r²SCAN with independent particles and HSE06's gap predicts that monoclinic indium orthotantalate has a constringence of 36.0, a difference in optical absorption threshold between polarizations of 0.12 eV, a high-frequency dielectric constant ε$_∞$ in the independent-particle approximation of 4.23, a theoretical maximum solar cell efficiency for a film 500 nm thick of 0.0 % and an optical absorption coefficient α at 589 nm of 0.00 per μm.